First-principles data

AgScGeO4 (space group I-4)
functional: r²SCAN
unit cell volume (14 atoms): 228.0 Å³

SrSnS2 (space group Pmm2)
functional: MACE-MPA-0 (machine-learned potential)
unit cell volume: 108.1 Å³
number of formula units Z: 1

Co2CuAl (space group Fm-3m)
functional: HSEsol
remark: doubtful
unit cell volume: 199.1 Å³
number of atoms in the cell: 16
volume per atom: 12.45 Å³

Rb3NaPd2As2 (space group Pm)
functional: r2SCAN+rVV10
unit cell volume: 231.1 Å³
number of formula units Z: 1

PdSeS (space group P212121)
functional: HSE06+D3
unit cell volume (12 atoms): 235.7 Å³
volume per atom: 19.64 Å³

YBi2O4I (space group P4/mmm)
functional: r²SCAN
unit cell volume: 148.0 Å³
number of atoms in the cell: 8
volume per atom: 18.50 Å³

α-bismuth ferrite
functional: CHGNet 0.3.0 (machine-learned potential)
remark: not the ground state
unit cell volume (hexagonal axes, 30 atoms): 385.1 Å³
volume per atom: 12.84 Å³

YTaP2Cl2 (space group P-6m2)
functional: DFT-LDA
unit cell volume: 114.1 Å³
number of atoms in the cell: 6